Simulation summary

amorphous Al0.8Ge0.2O1.16N0.29 on GaN by r2SCAN with hybrid band edges (remark: a learned potential made the glass) => hole barrier 0.646 eV
Pm-3m Ti3AlN(110) on R-3m TlBiS2(10-14) by r2SCAN+rVV10 with HSE06 band edges (remark: this method failed a lab check: a barrier's change between two metals on one substrate) => hole barrier 0.532 eV